First-principles data

Calculations on GeSi₂N₄(010) in #11 (5.9 Å film) with GGA-PBEsol yield a surface ionisation energy of 6.24 eV.
With r²SCAN, we obtain for HfTeS(001) in #62 a surface ionisation energy of 5.12 eV.
Calculations on ordered In₀.₅Ga₀.₅S(100) in #31 (5.7 Å film) with HSE06@PBE yield a surface ionisation energy of 6.23 eV.
Calculations on wurtzite indium(III) nitride(11-20) in #186 (3.6 Å film) with HSEsol yield a surface ionisation energy of 6.19 eV.